Calculated properties

Calculations on MnRu2Sb in Fm-3m with WC (remark: other calculations of this phase find no net moment) yield a total magnetic moment per formula unit of 4.02 μB.
With GGA-PBE, we obtain for Rb2Gd2Ti3O10 in I4/mmm a total magnetic moment per formula unit of 0.00 μB.
Calculations on MgMnB4 in Pbam with HSE (remark: the magnetic order is undecided) yield a total magnetic moment per formula unit of 0.00 μB.
Calculations on L10 FeNi in P4/mmm with GGA-PBEsol yield a total magnetic moment per formula unit of 3.20 μB.
With r2SCAN+U, we obtain for Ra2Mn(OH)6 in P2_1/c a total magnetic moment per formula unit of 0.00 μB.
With r2SCAN+U+rVV10, we obtain for CuPd(HCO3)(NO3)3 in P2_1 (remark: the magnetic order is undecided) a total magnetic moment per formula unit of 1.00 μB.
With GGA-PBEsol, we obtain for LaYMnRh2 in Imm2 (remark: another spin order may be lower) a total magnetic moment per formula unit of 3.53 μB.
Calculations on Am(OH)3 in P6_3/m with r²SCAN yield a total magnetic moment per formula unit of 0.00 μB.
With mBEEF, we obtain for TiFeNiAl in F-43m (remark: other calculations of this phase find no net moment) a total magnetic moment per formula unit of 1.00 μB.
Calculations on CaCoRuSi2 in P4/nmm with r²SCAN (remark: the magnetic order is undecided) yield a total magnetic moment per formula unit of 0.00 μB.
With PBE+U, we obtain for Bi4CoNi3O12 in P-1 (remark: another spin order may be lower) a total magnetic moment per formula unit of 1.0 μB.
Calculations on BiCdO2F in P-1 with r²SCAN yield a total magnetic moment per formula unit of 0.00 μB.